crystal	space group	method	result
Ca2RuZn3	R-3m	r2SCAN meta-GGA	ΔE_hull 0.0 meV/atom; atomization energy per atom 2.74 eV/atom; electronic DOS g(EF) 0.46 per eV per atom; band value of the electronic specific heat coefficient 6.54 mJ/(mol K²); ρ 5.62 g/cm3
cubic nickel silver nitride Ni3AgN	Pm-3m, no. 221	r2SCAN meta-GGA	ΔE_hull 9 meV/atom; atomization energy per atom 4.32 eV/atom; electronic DOS g(EF) 0.64 per eV per atom; band value of the electronic specific heat coefficient 7.60 mJ/(mol K²); ρ 9.07 g/cm3
Y2Ni3B6	Cmmm	r2SCAN meta-GGA	ΔE_hull 8 meV/atom; atomization energy per atom 6.00 eV/atom; electronic DOS g(EF) 0.32 per eV per atom; band value of the electronic specific heat coefficient 8.2 mJ/(mol K²); ρ 6.03 g/cm3
Ti2FeIr2AuAl2	P-4m2	r2SCAN meta-GGA	ΔE_hull 75 meV/atom; atomization energy per atom 5.59 eV/atom; electronic DOS g(EF) 0.46 per eV per atom; band value of the electronic specific heat coefficient 8.64 mJ/(mol K²); ρ 11.32 g/cm3; formation energy E_f calculated with spin–orbit coupling (SOC) -0.725 eV/atom